Task: estimate the DFT-r2SCAN result for orthorhombic CaAgAu3 (Cmcm).
Answer: real dielectric function ε1(633 nm) -10 and imaginary part of the relative permittivity at 633 nm 12